First-principles data

Formula; Symmetry; Functional; Result
InGaN2; R3m; DFT (r2SCAN); "cell volume (hexagonal axes, 12 atoms) 162.1 Å³; volume per atom 13.51 Å³"
AgHBr2; I4/mcm; DFT (LDA); "cell volume 297.5 Å³; number of atoms in the cell 16"
InGa2Al3N6; P3m1; DFT-PBE; "cell volume 142.4 Å³; number of formula units Z 1; volume per atom 11.86 Å³"
titanium orthosilicate (TiSiO4); P63mc; rigid-ion Morse (force field); "cell volume (12 atoms) 240.1 Å³; volume per atom 20.01 Å³"